crystal & space group & functional & result \\
\hline
cubic indium(III) nitride & - & PBEsol & cell volume V (8 atoms) 124.2 Å³; volume per atom 15.52 Å³ \\
La$_2$Ni$_2$Se$_5$ & No. 5 & r²SCAN+rVV10 & cell volume V (Z = 16) 3171 Å³ \\